First-principles data

La2GeN [Cmcm] / DFT-r2SCAN / bare plasma frequency ωpl 2.14 eV / r.m.s. Fermi speed 2.89 ×10⁵ m/s / product of electrical resistivity ρ and carrier mean free path λ 34.4 ×10⁻¹⁶ Ω m² / minimum plasma frequency 1.41 eV / maximum Drude plasma frequency 2.64 eV / electrical resistivity times electron mean free path (ρ·λ) for transport along the best axis 20.5 ×10⁻¹⁶ Ω m²
Ba2Pd3AgGa4 [P-4m2, #115] / DFT-r2SCAN / bare plasma frequency ωpl 4.19 eV / r.m.s. Fermi speed 5.14 ×10⁵ m/s / product of electrical resistivity ρ and carrier mean free path λ 15.4 ×10⁻¹⁶ Ω m² / minimum plasma frequency 3.07 eV / maximum Drude plasma frequency 4.66 eV / electrical resistivity times electron mean free path (ρ·λ) for transport along the best axis 12.2 ×10⁻¹⁶ Ω m²
Am2Bi [I4/mmm, #139] / r²SCAN+rVV10 / bare plasma frequency ωpl 2.18 eV / r.m.s. Fermi speed 3.26 ×10⁵ m/s / product of electrical resistivity ρ and carrier mean free path λ 38.6 ×10⁻¹⁶ Ω m² / minimum plasma frequency 1.06 eV / maximum Drude plasma frequency 2.56 eV / electrical resistivity times electron mean free path (ρ·λ) for transport along the best axis 29.0 ×10⁻¹⁶ Ω m²
Sc6P2Te3Se [C2/m] / DFT-r2SCAN / bare plasma frequency ωpl 2.38 eV / r.m.s. Fermi speed 3.50 ×10⁵ m/s / product of electrical resistivity ρ and carrier mean free path λ 32.4 ×10⁻¹⁶ Ω m² / minimum plasma frequency 1.61 eV / maximum Drude plasma frequency 3.09 eV / electrical resistivity times electron mean free path (ρ·λ) for transport along the best axis 21.0 ×10⁻¹⁶ Ω m²